{"compound": "Mg2NiCuSnSb", "space_group": "R3m", "method": "r2SCAN+rVV10", "middle principal plasma frequency normalised by the highest": 1, "solar absorptance of a flat surface [%]": 40, "visible light transmission (VLT) at 10 nm film thickness [%]": 62, "LSPR quality factor −ε′/ε″ (λ = 633 nm)": 0.23, "optical reflectance for 633 nm light [%]": 39, "reflectivity difference ΔR between polarisations at λ = 633 nm [points]": 9}